CdBeTe2 in No. 31, conduction-band electrons
functional: HSE06 with spin–orbit coupling
(S²σ/τ)_max at T = 600 K subject to abs(S) ≥ 100 μV/K: 28 ×10¹⁰ W/(m K² s)

ordered Ge0.3125Si0.6875 in No. 1, conduction-band electrons
functional: r2SCAN with spin–orbit coupling
remark: The undoped crystal's own electrons and holes change the coefficient by 10 μV/K or more up to 10¹⁹ per cm³ at 900 K, and the second set's often at heavier doping and lower temperature too. Those values hang on the gap, and on giving electrons and holes the same relaxation time. r2SCAN usually makes a gap too narrow. HSE06 gives these bands a gap of 1.03 eV
peak thermoelectric power factor per relaxation time at 300 K: 16 ×10¹⁰ W/(m K² s)
peak thermoelectric power factor per relaxation time at 600 K: 36 ×10¹⁰ W/(m K² s)
peak thermoelectric power factor per relaxation time at 900 K: 58 ×10¹⁰ W/(m K² s)

TaNiB2 in No. 62, mobile holes (h⁺)
functional: r2SCAN with spin–orbit coupling
remark: The undoped crystal's own electrons and holes change the coefficient by 10 μV/K or more up to 10²¹ per cm³ at 300 K, up to 10²¹ at 600 K and up to 10²¹ at 900 K, and the second set's often at heavier doping and lower temperature too. Those values hang on the overlap, and on giving electrons and holes the same relaxation time. r2SCAN can close a real gap. HSE06 gives these bands no gap
peak thermoelectric power factor per relaxation time at 300 K: 0.11 ×10¹⁰ W/(m K² s)
peak thermoelectric power factor per relaxation time at 600 K: 0.39 ×10¹⁰ W/(m K² s)
peak thermoelectric power factor per relaxation time at 900 K: 0.27 ×10¹⁰ W/(m K² s)

pyrochlore Y2Ge2O7 in Fd-3m, electrons
functional: r2SCAN with spin–orbit coupling
peak thermoelectric power factor per relaxation time at 300 K: 2.4 ×10¹⁰ W/(m K² s)
peak thermoelectric power factor per relaxation time at 600 K: 6.6 ×10¹⁰ W/(m K² s)
peak thermoelectric power factor per relaxation time at 900 K: 12 ×10¹⁰ W/(m K² s)

delafossite LaCuO2, mobile holes (h⁺)
functional: r2SCAN with spin–orbit coupling
peak thermoelectric power factor per relaxation time at 300 K: 41 ×10¹⁰ W/(m K² s)
peak thermoelectric power factor per relaxation time at 600 K: 53 ×10¹⁰ W/(m K² s)
peak thermoelectric power factor per relaxation time at 900 K: 54 ×10¹⁰ W/(m K² s)

K2ReH9 (potassium enneahydridorhenate) in No. 189, conduction-band electrons
functional: HSE06 with spin–orbit coupling
peak thermoelectric power factor per relaxation time at 300 K: 20 ×10¹⁰ W/(m K² s)
peak thermoelectric power factor per relaxation time at 600 K: 25 ×10¹⁰ W/(m K² s)
peak thermoelectric power factor per relaxation time at 900 K: 25 ×10¹⁰ W/(m K² s)

La2GeI2 in No. 164, mobile holes (h⁺)
functional: HSE06 with spin–orbit coupling
peak thermoelectric power factor per relaxation time at 300 K: 38 ×10¹⁰ W/(m K² s)
peak thermoelectric power factor per relaxation time at 600 K: 59 ×10¹⁰ W/(m K² s)
peak thermoelectric power factor per relaxation time at 900 K: 65 ×10¹⁰ W/(m K² s)

NiSi3P4 in No. 121, mobile holes (h⁺)
functional: r2SCAN with spin–orbit coupling
remark: The undoped crystal's own electrons and holes change the coefficient by 10 μV/K or more up to 10¹⁹ per cm³ at 600 K and up to 10²⁰ at 900 K, and the second set's often at heavier doping and lower temperature too. Those values hang on the gap, and on giving electrons and holes the same relaxation time. r2SCAN usually makes a gap too narrow. HSE06 gives these bands a gap of 0.90 eV
peak thermoelectric power factor per relaxation time at 300 K: 23 ×10¹⁰ W/(m K² s)
peak thermoelectric power factor per relaxation time at 600 K: 65 ×10¹⁰ W/(m K² s)
peak thermoelectric power factor per relaxation time at 900 K: 100 ×10¹⁰ W/(m K² s)

Ba5Sb4 in No. 64, conduction-band electrons
functional: r2SCAN with spin–orbit coupling
remark: The undoped crystal's own electrons and holes change the coefficient by 10 μV/K or more up to 10¹⁹ per cm³ at 600 K and up to 10²⁰ at 900 K, and the second set's often at heavier doping and lower temperature too. Those values, of which some even have their sign reversed, hang on the gap, and on giving electrons and holes the same relaxation time. r2SCAN usually makes a gap too narrow. HSE06 gives these bands a gap of 0.69 eV
peak thermoelectric power factor per relaxation time at 300 K: 25 ×10¹⁰ W/(m K² s)
peak thermoelectric power factor per relaxation time at 600 K: 32 ×10¹⁰ W/(m K² s)
peak thermoelectric power factor per relaxation time at 900 K: 33 ×10¹⁰ W/(m K² s)

BaYAgTeSe2 in No. 63, conduction-band electrons
functional: r2SCAN with spin–orbit coupling
peak thermoelectric power factor per relaxation time at 300 K: 5.0 ×10¹⁰ W/(m K² s)
peak thermoelectric power factor per relaxation time at 600 K: 13 ×10¹⁰ W/(m K² s)
peak thermoelectric power factor per relaxation time at 900 K: 23 ×10¹⁰ W/(m K² s)

In2GeTe4 in No. 121, mobile holes (h⁺)
functional: HSE06 with spin–orbit coupling
peak thermoelectric power factor per relaxation time at 300 K: 15 ×10¹⁰ W/(m K² s)
peak thermoelectric power factor per relaxation time at 600 K: 33 ×10¹⁰ W/(m K² s)
peak thermoelectric power factor per relaxation time at 900 K: 48 ×10¹⁰ W/(m K² s)

ordered Mg0.2Hg0.8S in No. 119, conduction-band electrons
functional: HSE06 with spin–orbit coupling
peak thermoelectric power factor per relaxation time at 300 K: 1.3 ×10¹⁰ W/(m K² s)
peak thermoelectric power factor per relaxation time at 600 K: 3.6 ×10¹⁰ W/(m K² s)
peak thermoelectric power factor per relaxation time at 900 K: 6.3 ×10¹⁰ W/(m K² s)

CsPbBr3 (caesium lead bromide) in No. 127, mobile holes (h⁺)
functional: r2SCAN with spin–orbit coupling
(S²σ/τ)_max at T = 600 K subject to abs(S) ≥ 100 μV/K: 4.8 ×10¹⁰ W/(m K² s)
(S²σ/τ)_max at T = 900 K subject to abs(S) ≥ 100 μV/K: 10 ×10¹⁰ W/(m K² s)

TlBa2SbO6 in No. 225, mobile holes (h⁺)
functional: HSE06 with spin–orbit coupling
peak thermoelectric power factor per relaxation time at 600 K: 86 ×10¹⁰ W/(m K² s)
peak thermoelectric power factor per relaxation time at 900 K: 100 ×10¹⁰ W/(m K² s)

Au2SbS2 in No. 12, mobile holes (h⁺)
functional: HSE06 with spin–orbit coupling
(S²σ/τ)_max at T = 300 K subject to abs(S) ≥ 100 μV/K: 13 ×10¹⁰ W/(m K² s)

CuInS2 in Pna21, electrons
functional: HSE06 with spin–orbit coupling
peak thermoelectric power factor per relaxation time at 300 K: 1.5 ×10¹⁰ W/(m K² s)
peak thermoelectric power factor per relaxation time at 600 K: 4.2 ×10¹⁰ W/(m K² s)
peak thermoelectric power factor per relaxation time at 900 K: 7.4 ×10¹⁰ W/(m K² s)

SiTe2 (silicon ditelluride) in No. 14, conduction-band electrons
functional: HSE06 with spin–orbit coupling
peak thermoelectric power factor per relaxation time at 300 K: 5.6 ×10¹⁰ W/(m K² s)
peak thermoelectric power factor per relaxation time at 600 K: 15 ×10¹⁰ W/(m K² s)
peak thermoelectric power factor per relaxation time at 900 K: 26 ×10¹⁰ W/(m K² s)

ordered SnSe0.25S0.75 in No. 6, conduction-band electrons
functional: r2SCAN with spin–orbit coupling
remark: The undoped crystal's own electrons and holes change the coefficient by 10 μV/K or more up to 10¹⁸ per cm³ at 900 K, and the second set's often at heavier doping and lower temperature too. Those values hang on the gap, and on giving electrons and holes the same relaxation time. r2SCAN usually makes a gap too narrow. HSE06 gives these bands a gap of 0.99 eV
peak thermoelectric power factor per relaxation time at 300 K: 14 ×10¹⁰ W/(m K² s)
peak thermoelectric power factor per relaxation time at 600 K: 44 ×10¹⁰ W/(m K² s)
peak thermoelectric power factor per relaxation time at 900 K: 80 ×10¹⁰ W/(m K² s)

Sr2Cu2ZrS5 in No. 12, mobile holes (h⁺)
functional: r2SCAN with spin–orbit coupling
remark: The undoped crystal's own electrons and holes change the coefficient by 10 μV/K or more up to 10¹⁸ per cm³ at 300 K, up to 10¹⁹ at 600 K and up to 10²⁰ at 900 K, and the second set's often at heavier doping and lower temperature too. Those values, of which some even have their sign reversed, hang on the gap, and on giving electrons and holes the same relaxation time. r2SCAN usually makes a gap too narrow. HSE06 gives these bands a gap of 0.91 eV
peak thermoelectric power factor per relaxation time at 300 K: 9.4 ×10¹⁰ W/(m K² s)
peak thermoelectric power factor per relaxation time at 600 K: 24 ×10¹⁰ W/(m K² s)
peak thermoelectric power factor per relaxation time at 900 K: 37 ×10¹⁰ W/(m K² s)

Sr2PtO3 in Immm, electrons
functional: HSE06 with spin–orbit coupling
peak thermoelectric power factor per relaxation time at 300 K: 36 ×10¹⁰ W/(m K² s)
peak thermoelectric power factor per relaxation time at 600 K: 67 ×10¹⁰ W/(m K² s)
peak thermoelectric power factor per relaxation time at 900 K: 97 ×10¹⁰ W/(m K² s)

ordered HfSe1.5S0.5 in No. 164, mobile holes (h⁺)
functional: r2SCAN with spin–orbit coupling
remark: The undoped crystal's own electrons and holes change the coefficient by 10 μV/K or more up to 10¹⁹ per cm³ at 900 K, and the second set's often at heavier doping and lower temperature too. Those values hang on the gap, and on giving electrons and holes the same relaxation time. r2SCAN usually makes a gap too narrow. HSE06 gives these bands a gap of 1.05 eV
peak thermoelectric power factor per relaxation time at 300 K: 9.9 ×10¹⁰ W/(m K² s)
peak thermoelectric power factor per relaxation time at 600 K: 25 ×10¹⁰ W/(m K² s)
peak thermoelectric power factor per relaxation time at 900 K: 42 ×10¹⁰ W/(m K² s)

ordered Ga0.5Al0.5BO3 in No. 148, mobile holes (h⁺)
functional: HSE06 with spin–orbit coupling
peak thermoelectric power factor per relaxation time at 300 K: 21 ×10¹⁰ W/(m K² s)
peak thermoelectric power factor per relaxation time at 600 K: 49 ×10¹⁰ W/(m K² s)
peak thermoelectric power factor per relaxation time at 900 K: 62 ×10¹⁰ W/(m K² s)

ScNb3(PO4)6 in No. 146, conduction-band electrons
functional: r2SCAN with spin–orbit coupling
remark: The electrons are so heavy that they may hop rather than move in bands, which the calculation assumes
peak thermoelectric power factor per relaxation time at 300 K: 5.9 ×10¹⁰ W/(m K² s)
peak thermoelectric power factor per relaxation time at 600 K: 5.6 ×10¹⁰ W/(m K² s)
peak thermoelectric power factor per relaxation time at 900 K: 5.0 ×10¹⁰ W/(m K² s)

Sb2Se3 (diantimony triselenide) in No. 12, conduction-band electrons
functional: HSE06 with spin–orbit coupling
(S²σ/τ)_max at T = 300 K subject to abs(S) ≥ 100 μV/K: 14 ×10¹⁰ W/(m K² s)